Computed values

Crystal & Symmetry & Functional & net magnetization [μB/atom] \\
\hline
Ge$_2$SiAs$_3$ & C2/m, monoclinic & r²SCAN+rVV10 & 0.00 \\